Calculated properties

At the DFT-PBEsol level, Nb3MoN4 [P-6m2, hexagonal] shows a lowest optical phonon frequency at Γ (imaginary shown as negative) of 115.0 cm⁻¹, a phonon contribution to the basal-plane electrical resistivity at 300 K of 25.80 micro-ohm cm, a c-axis electron-phonon resistivity at 300 K of 107.1 micro-ohm cm, an electron-phonon coupling parameter of 0.419 and a 300 K electron mean free path of 6.043 nm. At the DFT-PBEsol level, CdZnS2 [P-4m2, tetragonal] ((001) plane strained biaxially by -2.4%) shows a lattice parameter a of 3.833 angstrom, a c of 5.830 angstrom, a mass per unit volume of 4.689 g cm⁻³, an average nearest-neighbor distance of 2.366 angstrom, a minimum first-shell coordination distance d_min of Cd of 2.500 angstrom and a distance from cadmium to the furthest atom in its first coordination sphere of 2.500 angstrom. At the DFT-r2SCAN level, RbKTeSe2 [P21/c, monoclinic] shows a mass per unit volume of 3.96 g cm⁻³, a decomposition energy ΔEd (compound minus competing phases) of 14 meV/atom and an energy of cohesion of 2.75 eV atom⁻¹. At the DFT-PBEsol level, D022 niobium trialuminide shows a density of states N(E) averaged over approximately EF ± 0.4 eV of 0.155 states/eV per atom, a Voigt–Reuss–Hill shear modulus of 110.7 GPa, a Young's modulus (Voigt–Reuss–Hill average) of 260.4 GPa, a maximum zone-centre vibrational frequency of the computational cell of 396.2 cm⁻¹, a Poisson's ratio (Voigt–Reuss–Hill average) of 0.176 and a polycrystalline longitudinal elastic wave velocity vl of 7.813 km/s.